formula  symmetry  system  method  remark  result
tetragonal CsSrBi  P4/nmm  -  PBE0+SOC  -  average volume per atom 50.6 Å³ per atom
Ba3Ni2Sb4  C2/m  -  r2SCAN+rVV10  -  real relative permittivity (n² − k²) at 633 nm 4.8; optical dielectric constant (imaginary part, 633 nm) 8.3
monoclinic V2W2Cr  C2/m  -  r2SCAN  -  free-carrier plasma frequency 5.13 eV; vF,rms 5.09 ×10⁵ m/s; ρλ 10.4 ×10⁻¹⁶ Ω m²; minimum plasma frequency 4.94 eV; ωp,max 5.46 eV; electrical resistivity times electron mean free path (ρ·λ) for transport along the best axis 9.41 ×10⁻¹⁶ Ω m²
tetragonal BaAgAu2Sn  I-4m2  Mössbauer hyperfine parameters of 119Sn  r2SCAN  -  Sn isomer shift δ (vs. CaSnO3 or SnO2) 2.12 mm/s; electric quadrupole splitting at the tin nucleus 0.80 mm/s; Vzz(Sn) -9.70 ×10²¹ V/m²; electric field gradient asymmetry η at the tin nucleus 0.00
orthorhombic Cs2Pt3S4  Fmmm  -  r2SCAN+rVV10  -  single-crystal elastic constant C11 77.4 GPa; single-crystal elastic constant C12 43.2 GPa; single-crystal elastic constant C13 15.0 GPa; single-crystal elastic constant C22 79.0 GPa; single-crystal elastic constant C23 17.8 GPa; single-crystal elastic constant C33 29.5 GPa
cubic Sr2NiO4  Fd-3m  -  r2SCAN+U  -  electric field gradient asymmetry η at the oxygen nucleus 0.00; magnitude of the O quadrupole coupling constant 3.07 MHz; highest NQR transition frequency for O 0.920 MHz
hexagonal ordered GaTe0.25Se0.75  P63mc  -  r2SCAN+rVV10  -  total magnetic moment per atom 0.00 μB per atom
rhombohedral Ni2Fe10O15(SeO3)2  R32  -  r2SCAN+U+rVV10  -  total magnetic moment per atom 0.00 μB per atom
triclinic C13H8AgF3N2O3S2  P-1  -  r2SCAN+rVV10  -  mean Bader atomic volume of fluorine 15.1 Å^3
MnZr2Se4  C2/m  -  Boltzmann equation in r2SCAN  without scattering by electrons or spins; metallic, and in good metals electrons carry most of the heat; the lattice part leaves out scattering by electrons, so may be too high  max/min LTC anisotropy at 300 K (DFT-r2SCAN + BTE) 1.59; r2SCAN BTE phonon thermal conductivity κph in the direction of poorest heat conduction at 300 K 2.25 W/m-K; directionally averaged lattice thermal conductivity κL at 300 K from the r2SCAN phonon BTE 2.76 W/m-K
HfTiSi  P4/nmm  (001) surface, 14.5 Å film  r2SCAN+SOC  -  workfunction 3.35 eV
tetragonal ScZr2P2  P4/mbm  -  r2SCAN  -  scandium 3d occupation number per atom 1.9; normalized first moment of the occupied Sc 3d projected density of states about EF -1.70 eV; zirconium 4d occupation number per atom 3.2; normalized first moment of the occupied Zr 4d projected density of states about EF -2.41 eV; phosphorus 3p occupation number per atom 3.8; normalized first moment of the occupied P 3p projected density of states about EF -3.93 eV
trigonal Sr2NiSn6  P-3m1  -  r2SCAN  -  absorption cross section per particle volume (C_abs/V) for a small sphere immersed in water, 400 to 700 nm 14 μm²/μm³; absorption cross section per particle volume (C_abs/V) for a small sphere immersed in water, 700 to 1350 nm 4.1 μm²/μm³
tetragonal ordered Mg0.2Cd0.8Se  I-4  electrons as charge carriers  HSE06+SOC  -  maximum power factor divided by relaxation time at 300 K 1.5 ×10¹⁰ W/(m K² s); maximum power factor divided by relaxation time at 600 K 4.1 ×10¹⁰ W/(m K² s); maximum power factor divided by relaxation time at 900 K 7.4 ×10¹⁰ W/(m K² s)
orthorhombic gadolinium ferrite  Pnma  -  r2SCAN+U  -  root-mean-square displacement of gadolinium atoms along a at 298 K 0.065 Å; r.m.s. amplitude of vibration of gadolinium parallel to the b axis at 298 K 0.071 Å; Gd c-axis RMS displacement at 298 K 0.070 Å; root-mean-square displacement of iron atoms along a at 298 K 0.064 Å; r.m.s. amplitude of vibration of iron parallel to the b axis at 298 K 0.061 Å; Fe c-axis RMS displacement at 298 K 0.063 Å
monoclinic CuZn4  Cm  -  r2SCAN  -  R(450 nm) 66 %; R(550 nm) 63 %; R(633 nm) 74 %; R(650 nm) 74 %
V3Se2S2  C2/m  -  r2SCAN  -  single-crystal elastic constant C44 65.2 GPa; single-crystal elastic constant C55 61.7 GPa; single-crystal elastic constant C66 59.1 GPa; single-crystal elastic constant C15 -1.4 GPa; single-crystal elastic constant C25 11.3 GPa; single-crystal elastic constant C35 17.6 GPa
tetragonal Ti4FeRh3  P4/mmm  -  r2SCAN  -  Ti-3d N(EF) per eV per Ti atom 0.93; Fe-3d N(EF) per eV per Fe atom 0.39; Rh-4d N(EF) per eV per Rh atom 0.41
Cr2B  I4/mcm  dilute Hf solute on Cr's site  r2SCAN  with a chemical potential of 0.0 eV for the replaced atom  ΔH_sol (elemental solute reference) 1.12 eV
rhombohedral MgIn2HfO6  R-3  uniaxially strained by -1.5% along [1-100]  HSE06  -  c-axis length 14.68 Å; D_calc 7.138 g cm⁻³; ⟨dNN⟩ 2.077 Å; minimum first-shell coordination distance d_min of O 2.072 Å; longest center-to-vertex distance in the O coordination polyhedron 2.381 Å; avg. transverse strain εT 0.442 %
amorphous Sn11Te89  -  -  r2SCAN+rVV10  a learned potential made the glass  material density 5.93 g cm⁻³
tetragonal IrPd3Pt12  P4/mmm  -  r2SCAN  -  unscreened plasma energy of the conduction electrons 5.21 eV; smallest principal Drude plasma energy ħω_p 4.43 eV; −ε′/ε″ (633 nm) 1.2; solar absorptance of an opaque sample 19 %; fraction of daylight transmitted by a 10-nm-thick film 17 %; bandwidth of hyperbolic dispersion 0.00 eV
hexagonal AgCuO2  P63/mmc  -  r2SCAN+U  -  max. atomic moment 0.96 Bohr magnetons; magnetization 0.00 T; energy by which FM order is favored over the best competing order -9 meV per magnetic atom
orthorhombic CuMnTiS4  Imma  -  r2SCAN  -  single-crystal elastic constant C44 45.1 GPa; single-crystal elastic constant C55 43.2 GPa; single-crystal elastic constant C66 22.8 GPa